* rhombohedral Ta$_{4}$Se$_{2}$S$_{5}$ [R3, #146]: r²SCAN+rVV10 total magnetic moment 0.00 μB per formula unit
* BaW2O7 [C2/c]: r2SCAN magnetic moment per formula unit 0.00 μB
* hexagonal lithium iron aluminum hydride (LiFeAlH$_{6}$) [P6$_{3}$22, #182]: r2SCAN magnetic moment 0.00 μB/formula unit
* orthorhombic niobium cobalt boride (NbCo$_{2}$B$_{4}$) [Immm, #71]: r2SCAN net magnetic moment 0.00 μB per formula unit
* rhombohedral nickel rhodium selenide (Ni$_{3}$RhSe$_{8}$) [R$\bar{3}$, #148]: r2SCAN (remark: the magnetic order is undecided) magnetic moment per formula unit 1.01 μB
* monoclinic thallium neodymium selenide (Tl$_{3}$NdSe$_{3}$) [P2$_{1}$/m, #11]: r²SCAN+rVV10 (remark: 4f moments left out) magnetic moment per formula unit 0.00 μB
* Mo2InGaO8 [Imm2]: HSE06 (remark: another spin order may be lower) magnetic moment 2.00 μB/formula unit
* PbTaSe2 [P-6m2]: rVV10 magnetic moment 0.00 μB per formula unit
* cubic Mn$_{8}$CN [Fm$\bar{3}$m, #225]: HSE06 (remark: another spin order may be lower) total spin moment per formula unit 31.82 μB
* hexagonal Y-Au-Bi compound Y$_{6}$AuBi$_{2}$ [P$\bar{6}$2m, #189]: r²SCAN+rVV10 magnetic moment 5.20 μB/formula unit
* orthorhombic Y-Co-In compound Y$_{6}$Co$_{2}$In [Immm, #71]: PBE net magnetic moment 0.00 μB per formula unit
* YAuF6 [C2/m]: r2SCAN magnetic moment 0.00 μB per formula unit